First-principles data

Formula  Space group  Case  Method  Harmonic heat capacity at 298 K by r2SCAN [J/(mol K)]  experiment
CdTe2  Pa-3, No. 205  element: Te  r2SCAN+rVV10, harmonic, at constant volume  73.5  -
Li3SeF  Pm-3m, No. 221  -  r2SCAN, harmonic, at constant volume  108.0  -
Ba2PtAu  Amm2, No. 38  -  r2SCAN, harmonic, at constant volume  98.8  -
GaAl2Sb3  Cc, No. 9  -  r2SCAN+rVV10, harmonic, at constant volume  138.0  -
AcAlO3  Pm-3m, No. 221  -  r2SCAN, harmonic, at constant volume  95.5  -
CdSnSbP  Cc  -  r2SCAN, harmonic, at constant volume  94.0  -
Nb3B2  P4/mbm, No. 127  -  r2SCAN, harmonic, at constant volume  97.5  -
Th3Sb2As2  I213, No. 199  -  r2SCAN+rVV10, harmonic, at constant volume  169.4  -
Ga2O3 (gallium sesquioxide)  Im-3m, No. 229  -  r2SCAN, harmonic, at constant volume  94.5  Ga2O3 (β, C2/m): heat capacity 91.9 J/(mol K) (298.15 K, sample 98.67% pure)
vanadium(IV) oxide(B) (VO2)  C2/m, No. 12  -  r2SCAN, harmonic, at constant volume  56.4  V2O4 (P21/c): heat capacity 115.4 J/(mol K) (298.15 K)
SnV4O12  C2, No. 5  -  r2SCAN+rVV10, harmonic, at constant volume  301  -
Sr3MgAs6O18I2  P3, No. 143  -  r2SCAN+rVV10, harmonic, at constant volume  534  -
YCo  R-3m, No. 166  -  r2SCAN+rVV10, harmonic, at constant volume  47.2  -
Ba3Ta4O12  Im-3m  -  r2SCAN, harmonic, at constant volume  380  -
Mg16Cd7SnTe8Se16  Pm, No. 6  -  r2SCAN, harmonic, at constant volume  1128  -
Co3Al2B2  Cmmm, No. 65  -  r2SCAN, harmonic, at constant volume  136.5  -
MgSnO2F2  Pca21, No. 29  -  r2SCAN, harmonic, at constant volume  116.4  -
Ca18Mg5PtO24  P-1, No. 2  -  r2SCAN, harmonic, at constant volume  989  -
LiNb2Se4  P-3m1, No. 164  -  r2SCAN+rVV10, harmonic, at constant volume  161.7  -
K2S  Fm-3m  -  r2SCAN+rVV10, harmonic, at constant volume  72.0  heat capacity 18.193 cal/(mol K) (298 K)
CuMg2InTe4  I-42m  element: Cu  r2SCAN+rVV10, harmonic, at constant volume  190.4  -
TlSbO4  P21/c, No. 14  element: Tl  r2SCAN, harmonic, at constant volume  115.2  -
ThMgSbN  P4/nmm, No. 129  -  r2SCAN, harmonic, at constant volume  88.4  -
Mg2ZnAs2  P3m1, No. 156  element: Mg  r2SCAN+rVV10, harmonic, at constant volume  116.5  -
LaIn3S6  P21/m, No. 11  -  r2SCAN+rVV10, harmonic, at constant volume  231  -
Ti2MoTl  P4/mmm, No. 123  -  r2SCAN, harmonic, at constant volume  93.6  -
RuS2 (ruthenium(IV) sulfide)  Pnnm, No. 58  -  r2SCAN, harmonic, at constant volume  62.4  RuS2 (Pa-3): heat capacity 14.861 cal/(mol K) (298 K)
MgZr3N  Pm-3m, No. 221  element: Zr  r2SCAN, harmonic, at constant volume  109.5  -
TlPaO3  Pm-3m  -  r2SCAN, harmonic, at constant volume  110.5  -
Cu16Cd8Sn7SiTe32  I-42m, No. 121  -  r2SCAN+rVV10, harmonic, at constant volume  1542  -
Ta3AlC2 MAX phase  -  -  r2SCAN, harmonic, at constant volume  116.4  -
Sc6SiSe5  C2/m, No. 12  -  r2SCAN, harmonic, at constant volume  278  -